formula	symmetry	functional	wavelength at the reflectance minimum [nm]	reflectance R(λ_dip) [%]
ZrNbGe	P4/nmm	r²SCAN	600	49
MnNiRhSn	I-4m2	r²SCAN	400	38
Y4Mg3	I4/mmm	r²SCAN	630	54
Y2Sc3	I4/mmm	r²SCAN	400	40